{"compound": "Cs2SiF6", "space_group": "Fm-3m", "method": "DFT (PBEsol)", "unit cell volume [Å³]": 693.4, "number of atoms in the cell": 36}
{"compound": "ordered Mg0.75Hg0.25O", "space_group": "Cmmm", "method": "DFT (r2SCAN)", "volume of the unit cell (16 atoms) [Å³]": 171.8, "volume per atom [Å³]": 10.74}
{"compound": "alpha-MgH2", "space_group": "P4_2/mnm", "method": "PET-OMAD-S (machine-learned potential)", "volume of the unit cell [Å³]": 60.17, "number of atoms in the cell": 6}
{"compound": "SiGeN2O", "space_group": "P2_1", "method": "DFT (PBE)", "volume of the conventional unit cell (10 atoms) [Å³]": 132.9, "volume per atom [Å³]": 13.29}
{"compound": "MgHgTe2", "space_group": "I-42d", "method": "r²SCAN+rVV10", "conventional cell volume [Å³]": 544.3, "number of formula units Z": 4, "volume per atom [Å³]": 34.02}
{"compound": "VMoCo2", "space_group": "Fm-3m", "method": "DFT (r2SCAN)", "cell volume V [Å³]": 205.1, "number of atoms in the cell": 16}
{"compound": "CaMgGe", "space_group": "P6_3/mmc", "method": "GAM", "remark": "doubtful: it relaxed to a cell whose proportions differ from the given one's by over 8%", "cell volume V [Å³]": 142.6, "number of atoms in the cell": 6}
{"compound": "Sr2PdGaN", "space_group": "P21/m", "method": "DFT (r2SCAN)", "volume of the conventional unit cell [Å³]": 229.7, "number of formula units Z": 2}
{"compound": "Sc4NbP5", "space_group": "P6_3/mmc", "method": "DFT (r2SCAN)", "unit cell volume (20 atoms) [Å³]": 361.0}
{"compound": "NiAs2O6", "space_group": "P-31m", "method": "DFT (r2SCAN)", "volume of the conventional unit cell (Z = 1) [Å³]": 87.39}
{"compound": "Y2MgNi2", "space_group": "P4/mbm", "method": "DFT (r2SCAN)", "unit cell volume [Å³]": 202.0, "number of formula units Z": 2}
{"compound": "B2NAs", "space_group": "P3m1", "method": "SevenNet-0 (machine-learned potential)", "remark": "doubtful: it relaxed to a cell whose proportions differ from the given one's by over 8%", "unit cell volume [Å³]": 37.15, "number of formula units Z": 1}
{"compound": "Mg2YAs2", "space_group": "P-3m1", "method": "PET-OMat-S (machine-learned potential)", "unit cell volume [Å³]": 113.2, "number of atoms in the cell": 5}
{"compound": "MgZr2N", "space_group": "R-3m", "method": "DFT (r2SCAN)", "unit cell volume (hexagonal axes, 12 atoms) [Å³]": 216.5, "volume per atom [Å³]": 18.04}
{"compound": "UWC2", "space_group": "Pnma", "method": "DFT (r2SCAN)", "unit cell volume (16 atoms) [Å³]": 203.2}
{"compound": "HfSeS", "space_group": "P3m1", "method": "MACE-MPA-0+D3(BJ) (machine-learned potential)", "unit cell volume (6 atoms) [Å³]": 136.5}
{"compound": "BaPaPN4", "space_group": "P2_1/m", "method": "DFT (r2SCAN)", "unit-cell volume (14 atoms) [Å³]": 217.6, "volume per atom [Å³]": 15.54}
{"compound": "LuRhGe", "space_group": "Pnma", "method": "DFT (r2SCAN)", "cell volume [Å³]": 213.5, "number of formula units Z": 4}
{"compound": "Li2GeSe2Te", "space_group": "Imm2", "method": "SevenNet-0 (machine-learned potential)", "cell volume (12 atoms) [Å³]": 314.7}
{"compound": "LiPbF3", "space_group": "R3c", "method": "DFT (r2SCAN)", "cell volume V (hexagonal axes) [Å³]": 368.1, "number of formula units Z": 6}
{"compound": "Pt2PdNiSi4", "space_group": "Pm", "method": "PET-OMat-S (machine-learned potential)", "volume of the conventional unit cell (8 atoms) [Å³]": 115.9}
{"compound": "monoclinic ZrO2", "space_group": "P2_1/c", "method": "DFT (PBEsol)", "cell volume [Å³]": 139.8, "number of formula units Z": 4}
{"compound": "ordered ZnS0.875Se0.125", "space_group": "P3m1", "method": "Stillinger-Weber (force field)", "unit cell volume (16 atoms) [Å³]": 322.9}
{"compound": "ZrSbSe", "space_group": "Immm", "method": "HSE06+D3", "unit cell volume [Å³]": 262.4, "number of atoms in the cell": 12}